| Compound | Symmetry | Case | Method | Result |
|---|---|---|---|---|
| TlIn2AlF6 | I4/mmm | - | r2SCAN | calculated density 5.46 g/cm^3; energy relative to competing phases 124 meV per atom; atomisation energy per atom 4.16 eV/atom |
| Ta2O4TeI | Cm, monoclinic | - | r2SCAN | calculated density 6.87 g/cm^3; energy relative to competing phases 105 meV per atom; atomisation energy per atom 6.01 eV/atom; total DOS at the Fermi energy 0.21 per eV per atom |
| Ba2CaF6 | I4/mmm, tetragonal | - | r2SCAN | calculated density 4.50 g/cm^3; energy relative to competing phases 56 meV per atom; atomisation energy per atom 5.42 eV/atom |
| LiScPdSi2 | I-4m2 | no spin | r2SCAN | calculated density 4.61 g/cm^3; atomisation energy per atom 4.53 eV/atom; total DOS at the Fermi energy 0.27 per eV per atom |